First-principles data

Formula; Space group; Functional; Remark; Result
monoclinic SnCdAsP; #9; r²SCAN; -; total spin moment per formula unit 0.00 μB
Zr2Be17; R-3m; r2SCAN+rVV10; -; net moment 0.00 μB/formula unit
orthorhombic Al2NiCa; #63; GGA-PBE; -; net magnetic moment 0.00 μB/formula unit
rhombohedral Ni3Na3IO8; #166; r2SCAN+U; -; net moment 6.0 μB/formula unit
monoclinic Ti4PuCa3O12; #6; r2SCAN+U; -; magnetic moment per formula unit 6.0 μB
Mn3Fe2Ni5; P4/mmm; GGA-PBEsol; another spin order may be lower; total spin moment 19.92 μB per formula unit
orthorhombic IrPdF7; #74; GGA-PBE; -; magnetic moment per formula unit 0.00 μB
tetragonal AlLa5S4; #87; GGA-PBEsol; -; total magnetic moment 0.00 μB/formula unit
rhombohedral Hg3AuAs2Cl; #166; r2SCAN+rVV10; -; M_tot per f.u. 0.00 μ_B
orthorhombic YCaGe3; #63; r²SCAN; -; magnetic moment per formula unit 0.00 μB
TbCrO4; I41/a; r2SCAN+U; "4f moments left out; the magnetic order is undecided"; total magnetic moment 0.00 μB per formula unit
trigonal In3Cs2Br9; #164; r2SCAN+rVV10; -; total magnetic moment 0.00 μB per formula unit